DFT results

Within HSE06, ordered Cs<sub>0.5</sub>Rb<sub>0.5</sub>Au [Amm2] is found to have a computed bandgap of 0.35 eV.
N2 Nb1 Ti1 [R-3m] was studied in r2SCAN, where its N(E) within ~0.2 eV of E<sub>F</sub> equals 0.413 states/eV per atom and its avg. Fermi velocity v<sub>F</sub> equals 7.313 10⁵ m/s.
Within r²SCAN with HSE06 band edges, Al<sub>Zr</sub> in Ca1 O8 Te1 Zr2 [Cmmm] is found to have an E(1+/0) - E<sub>VBM</sub> of 1.42 eV, an E<sub>CBM</sub> - E(1+/0) of 2.52 eV, an E(0/1-) - E<sub>VBM</sub> of 1.49 eV and an E<sub>CBM</sub> - E(0/1-) of 2.45 eV.
C12H16FeN6O2S2 [P-1] was studied in r²SCAN+rVV10, where its electric field gradient (EFG) V<sub>zz</sub> at iron nuclei equals 5.79 ×10²¹ V/m², its EFG asymmetry parameter η at the Fe site equals 0.41, its electric field gradient (EFG) V<sub>zz</sub> at oxygen nuclei equals -14.0 ×10²¹ V/m², its EFG asymmetry parameter η at the O site equals 0.53, its O NQCC (absolute value) equals 8.64 MHz and its frequency of the uppermost O NQR line equals 2.47 MHz.
Ni5SiAs [P4/mmm] was studied in optB86b-vdW, where its N(E) within ~0.2 eV of E<sub>F</sub> equals 0.571 states/eV per atom.
Ge1 Si9 Sn2 [P3m1] was studied in rev-vdW-DF2, where its frequency of the lowest Γ-point optical mode (negative values denote imaginary frequencies) equals 37.89 1/cm.
Ag1 La4 Ni1 [P2<sub>1</sub>/m] was studied in r2SCAN, where its C11 equals 48.9 GPa, its C12 equals 21.0 GPa, its C13 equals 28.9 GPa, its C22 equals 50.7 GPa, its C23 equals 22.9 GPa and its C33 equals 66.4 GPa.
Mg on La's site in La2ZnPtO6 [P21/c] (in the growth that favours it most) was studied in r²SCAN with HSE06 band edges (remark: further charges may be stable), where its defect formation energy of the 0 charge state for E<sub>F</sub> at the valence band edge equals 2.71 eV and its defect formation energy of the -1 charge state for E<sub>F</sub> at the valence band edge equals 3.13 eV.
Within PBEsol, Sr3(BO3)2 [R-3c] is found to have a net magnetization of 0.00 μB per atom.
Within HSE06 + SOC, free holes in Ba1 C2 Mg1 O6 [R-3c] is found to have a thermoelectric power at 900 K and a carrier density of 1e+18 cm⁻³ of 769 μV/K, a thermoelectric power at 900 K and a carrier density of 1e+19 cm⁻³ of 571 μV/K, a thermoelectric power at 900 K and a carrier density of 1e+20 cm⁻³ of 374 μV/K and a thermoelectric power at 900 K and a carrier density of 1e+21 cm⁻³ of 186 μV/K.
Within r²SCAN shifted to the HSE06 gap, NaTiO(PO4) [P21/c] is found to have a direct absorption edge (α = 1 μm⁻¹) of 4.97 eV, a computed onset energy in excess of the band gap E<sub>g</sub> of 0.05 eV, a direct absorption edge (α = 10 μm⁻¹) of 5.11 eV, a direct contribution to the absorption coefficient at 589 nm of 0.00 per μm and a photovoltaic efficiency limit of a 0.5 μm film from direct optical transitions of 0.0 %.
Free holes in Ge1 Li2 O4 Zn1 [Pmn2<sub>1</sub>] was studied in HSE06 + SOC, where its thermoelectric power at 600 K and a carrier density of 1e+18 cm⁻³ equals 821 μV/K, its thermoelectric power at 600 K and a carrier density of 1e+19 cm⁻³ equals 623 μV/K, its thermoelectric power at 600 K and a carrier density of 1e+20 cm⁻³ equals 425 μV/K and its thermoelectric power at 600 K and a carrier density of 1e+21 cm⁻³ equals 234 μV/K.
The F<sub>O</sub>-Mg<sub>Al</sub> complex in alpha-Al<sub>2</sub>O<sub>3</sub> [R-3c] was studied in HSE06, where its metastable E(1-/2-) - E<sub>VBM</sub> equals 7.41 eV and its metastable E<sub>CBM</sub> - E(1-/2-) equals 0.70 eV.
Within r2SCAN, O5 Te1 Zn2 [C2/c] is found to have a C46 of 16.7 GPa.
ordered Nb<sub>0.75</sub>Ta<sub>0.25</sub>Mo [P4/mmm] was studied in PBEsol, where its elastic tensor component C<sub>33</sub> equals 407.0 GPa, its elastic tensor component C<sub>44</sub> equals 65.49 GPa, its Voigt-Reuss-Hill Poisson ratio ν<sub>VRH</sub> equals 0.336, its aggregate compressional wave velocity V<sub>P</sub> equals 5.730 km s⁻¹, its shear sound speed (polycrystalline) equals 2.851 km s⁻¹ and its θ<sub>D</sub> from the mean sound velocity equals 375.6 K.
Within Ziman's formula (on r²SCAN's electron-phonon coupling, with PBEsol's spin-orbit correction), super-Cmcm InSb is found to have a relative increase in electron-phonon resistivity with temperature at 300 K in r²SCAN (spin-orbit correction included, if any) of 0.340 % per K.
Be1 Se1 [P-3m1] was studied in r²SCAN+rVV10, where its mean Be Bader volume equals 2.2 Å³ and its mean Se Bader volume equals 34.6 Å³.
Within r²SCAN+rVV10, Pb1 Te2 [Pa-3] is found to have a heat of formation of -0.26 eV atom⁻¹.
Within r²SCAN+rVV10, Ga2 Se1 Te2 [Cc] is found to have a centroid of the occupied Te 5p PDOS (E<sub>VBM</sub> = 0) of -2.58 eV, a number of electrons in occupied 4p states per Se atom of 4.4 and a centroid of the occupied Se 4p PDOS (E<sub>VBM</sub> = 0) of -3.62 eV.
Br2 I3 In1 K4 [C2/m] (ε_[010] = +3%, uniaxial) was studied in r2SCAN, where its mean electronic dielectric constant ε<sub>∞</sub> equals 3.144 and its long-wavelength refractive index n<sub>∞</sub> averaged over polarisation directions equals 1.773.
Within r2SCAN, NbO [Pm-3m] (+1% uniaxial strain along [111]) is found to have a c-axis resistivity scaling figure of merit (ρ<sub>0λ</sub>) of 11.23 10⁻¹⁶ Ω m², an energy relative to the unstrained structure of 1.199 meV atom⁻¹ and a uniaxial normal stress (compression negative) of 3.086 GPa.
Ca1 F1 S2 Sc1 [P4/nmm] (temperature: 300 K) was studied in r2SCAN, where its median speed of heat-carrying phonons along the highest-κ direction equals 2.5 km s⁻¹ and its median relaxation time τ of the heat carriers in the direction of maximum thermal conductivity equals 3.8 ps.
In2Cu3SnSb3 [Cm] (-3% uniaxial strain along [010]) was studied in PET-MAD-S 1.6 (machine-learned potential), where its energy relative to the unstrained structure equals 1.474 meV atom⁻¹ and its uniaxial normal stress (compression negative) equals -0.905 GPa.
Holes in GaTaO4 [C2/m] was studied in HSE06 + SOC (remark: The holes are so heavy that they may hop rather than move in bands, which the calculation assumes), where its thermoelectric power at 900 K and a carrier density of 1e+18 cm⁻³ equals 898 μV/K, its thermoelectric power at 900 K and a carrier density of 1e+19 cm⁻³ equals 700 μV/K, its thermoelectric power at 900 K and a carrier density of 1e+20 cm⁻³ equals 502 μV/K and its thermoelectric power at 900 K and a carrier density of 1e+21 cm⁻³ equals 304 μV/K.